Simulation summary

| formula | symmetry | theory | result |
|---|---|---|---|
| CuAuBr4 | P4_2/m, no. 84 | r2SCAN+rVV10 | cell volume V (12 atoms) 349.7 Å³; volume per atom 29.14 Å³ |
| AcCu3 | P6_3/mmc, no. 194 | r2SCAN | cell volume V (Z = 2) 161.8 Å³ |